DFT results

| crystal | space group | case | theory | result |
|---|---|---|---|---|
| Ta-Nb-Mn compound Ta3NbMn4 | No. 47 | - | DFT (r2SCAN) | mean Bader charge (Ta) 0.72 e; mean Bader charge (Nb) 0.79 e; mean Bader charge (Mn) -0.74 e |
| 6H-perovskite Ba3CaSb2O9 | - | (100) surface, 2 O termination above O, from the bulk band edges | DFT (r2SCAN) | surface electron affinity 2.19 eV |